Simulation summary

CdS2Sn (Amm2, #38), at the lattice parameters of PbSnS2 by DFT (LDA) → lowest zone-centre optic mode frequency (negative when imaginary) -84.82 cm^-1